{"compound": "SrCu2GeS4", "space_group": "P3_221, trigonal", "system": "(10-10) slab, half a layer of S termination above Ge, from the bulk band edges", "method": "DFT-HSE06", "surface ionization energy [eV]": 5.5}
{"compound": "BiMg30MnO32", "space_group": "P4/mmm, tetragonal", "method": "r²SCAN+U", "calculated energy gap including spin-orbit interaction [eV]": 0.29}
{"compound": "CdSnP2 chalcopyrite", "system": "(110) slab", "method": "DFT-r2SCAN", "surface ionization energy [eV]": 5.5}
{"compound": "LaYZr2", "space_group": "P4mm, tetragonal", "method": "DFT-r2SCAN", "V/N [Å³ per atom]": 29}
{"compound": "KBePO4", "space_group": "Pna21", "system": "interstitial O", "method": "r²SCAN with HSE06 band edges", "(+1/0) defect level above the top of the valence band [eV]": 1.35, "donor ionization energy (+1/0) [eV]": 5.86, "acceptor ionization energy (0/−1) [eV]": 3.37, "(0/−1) defect level below the bottom of the conduction band [eV]": 3.83, "(−1/−2) defect level above the top of the valence band [eV]": 4.42, "(−1/−2) defect level below the bottom of the conduction band [eV]": 2.78}
{"compound": "GdPaMn4Si4", "space_group": "P4/mmm", "method": "DFT-r2SCAN", "E_form [eV/atom]": -0.6}
{"compound": "LaNi2SnN", "space_group": "Cmcm, orthorhombic", "method": "DFT-r2SCAN", "real part of the dielectric constant at a wavelength of 633 nm": -0.90, "Im(ε) at 633 nm": 13}
{"compound": "α-Ta5Si3", "space_group": "I4/mcm", "experiment": "band gap 0 eV (metallic, no gap)", "method": "DFT-r2SCAN", "calculated energy gap [eV]": 0.0}